Calculated properties

Crystal; Symmetry; System; Theory; Median speed (heat carriers along the best direction) [km/s]; Median lifetime (heat carriers along the best direction) [ps]
BaRhIrO6; P312, #149; 600 K; r²SCAN; 1.9; 2.1